Simulation summary

Formula, Space group, System, Theory, Result
MgCu8, I4/mmm, -, r²SCAN, real relative permittivity (n² − k²) at 633 nm -12; imaginary part of the dielectric constant at a wavelength of 633 nm 4.6
AlN, Fm-3m, N on Al's site, r2SCAN with HSE06 band edges, transition level ε(2-/3-) measured from the VBM 3.02 eV; transition level ε(2-/3-) measured down from the CBM 3.04 eV; transition level ε(3-/4-) measured from the VBM 4.26 eV; transition level ε(3-/4-) measured down from the CBM 1.80 eV
WS2, -, "isolated sheet, strained +0.5% along both in-plane axes", r²SCAN, electron affinity χ 4.08 eV
Zr6GaC4, Cmcm, -, r²SCAN, N_4d(EF) of Zr in states/(eV·Zr atom) 0.45; N_4s(EF) of Ga in states/(eV·Ga atom) 0.012; N_4p(EF) of Ga in states/(eV·Ga atom) 0.18; N_2p(EF) of C in states/(eV·C atom) 0.080